First-principles data

1. alpha-platinic oxide [No. 164]: r2SCAN+D4 magnetic moment 0.0 Bohr magnetons per atom
2. MgTl₃ [No. 221]: r²SCAN magnetic moment 0.0 Bohr magnetons per atom
3. Gd₃SbO₃ [No. 12]: PBE magnetic moment 0.0 Bohr magnetons per atom
4. Cs₄ZrTe₃Se [No. 11]: r2SCAN+rVV10 magnetic moment 0.0 Bohr magnetons per atom
5. Tl₂MgS₂ [No. 164]: r²SCAN magnetic moment 0.0 Bohr magnetons per atom
6. γ-diindium trisulfide: optB86b-vdW magnetic moment 0.0 Bohr magnetons per atom
7. LiGe(CN₂)N [No. 156]: r²SCAN magnetic moment 0.0 Bohr magnetons per atom
8. InPS4 [I-4]: HSE06+D3 magnetic moment 0.0 Bohr magnetons per atom
9. Na₃Y₂GaO₆ [No. 12]: r²SCAN magnetic moment 0.0 Bohr magnetons per atom
10. Na₄WMo₃O₁₄ [No. 1]: r2SCAN+rVV10 magnetic moment 0.0 Bohr magnetons per atom
11. Na3Ni4O8 [C2/m]: r2SCAN+U (remark: the magnetic order is undecided) magnetic moment 0.1 Bohr magnetons per atom
12. sodium orthophosphate [No. 9]: r²SCAN magnetic moment 0.0 Bohr magnetons per atom
13. NaPd2 [P63/mmc]: r²SCAN magnetic moment 0.0 Bohr magnetons per atom
14. thallium(I) orthoborate [No. 176]: HSEsol magnetic moment 0.0 Bohr magnetons per atom
15. AlICl₄ [No. 15]: r²SCAN magnetic moment 0.0 Bohr magnetons per atom
16. DyOs₃B₂ [No. 191]: r²SCAN (remark: 4f moments left out) magnetic moment 0.0 Bohr magnetons per atom
17. Tl₂ReBr₆ [No. 225]: r²SCAN magnetic moment 0.0 Bohr magnetons per atom
18. EuGdAlO₄ [No. 107]: PBE magnetic moment 0.0 Bohr magnetons per atom
19. Zr3Po3Cl14 [P-1]: HSE06+D3 magnetic moment 0.0 Bohr magnetons per atom
20. BaCaTi₂O₆ [No. 225]: r²SCAN magnetic moment 0.0 Bohr magnetons per atom
21. CoPtCu [Imm2]: LDA (VWN) magnetic moment 0.7 Bohr magnetons per atom
22. Cs2TlNbTe4 [I-42m]: r2SCAN+rVV10 magnetic moment 0.0 Bohr magnetons per atom
23. magnesium ferrite [No. 141]: WC magnetic moment 0.0 Bohr magnetons per atom [lab value: MgFe2O4 (spinel, Fd-3m): saturation moment per atom = 0.157 μB (0 K)]
24. GdScWO₆ [No. 4]: r2SCAN+U (remark: the magnetic order is undecided) magnetic moment 0.0 Bohr magnetons per atom